crystal & space group & method & result \\
\hline
LuPb$_2$NbO$_6$ & P4/mmm, #123 & r²SCAN & unit cell volume 143.5 Å³; number of atoms in the cell 10; volume per atom 14.35 Å³ \\
Ba$_3$GeS$_5$ & Pnma, #62 & HSEsol & cell volume (Z = 4) 965.2 Å³ \\
AuSb$_2$ & Fm$\bar{3}$m, #225 & GGA-PBEsol & volume of the unit cell 310.6 Å³; number of atoms in the cell 12 \\
TiPt$_2$Se$_3$Te$_3$ & P3m1, #156 & rev-vdW-DF2 & conventional cell volume (9 atoms) 213.0 Å³ \\
Zn$_4$Hg$_2$Se$_4$TeS & Cm, #8 & HSE & unit cell volume 612.4 Å³; number of formula units Z 2 \\
ScIn$_3$O$_6$ & R3, #146 & GGA-PBE & cell volume (hexagonal axes, Z = 3) 388.7 Å³ \\
Ba$_2$Ca$_2$Bi$_2$O & I4/mmm, #139 & r2SCAN+rVV10 & cell volume 433.9 Å³; number of formula units Z 2; volume per atom 30.99 Å³ \\
pyrochlore Y$_2$Ge$_2$O$_7$ & Fd$\bar{3}$m, #227 & HSE & conventional cell volume (88 atoms) 968.9 Å³ \\
Mg$_4$Te$_3$Se & P$\bar{4}$m2, #115 & r2SCAN+rVV10 & cell volume V 251.1 Å³; number of formula units Z 1 \\
CaV$_2$O$_6$ & C2/m, #12 & PET-MAD-S 1.6+D3(BJ) (machine-learned potential) & volume of the conventional unit cell (18 atoms) 246.5 Å³ \\
Sr$_4$TlGe$_3$ & Imm2, #44 & r²SCAN & unit cell volume (Z = 2) 491.4 Å³; volume per atom 30.71 Å³ \\
Nb6TaMo4Ti & Immm & r²SCAN & unit cell volume 408.2 Å³; number of formula units Z 2 \\
SiI$_3$ & R$\bar{3}$, #148 & rev-vdW-DF2 & volume of the conventional unit cell (hexagonal axes) 978.6 Å³; number of atoms in the cell 24; volume per atom 40.77 Å³ \\
TiVN$_2$ & P6$_3$/mmc, #194 & r²SCAN & conventional cell volume (16 atoms) 147.5 Å³; volume per atom 9.220 Å³ \\
ScPdAg & I4mm & r²SCAN & cell volume V (6 atoms) 105.9 Å³ \\
BaRhO$_3$ & P6$_3$/mmc, #194 & HSE & conventional cell volume (10 atoms) 142.3 Å³ \\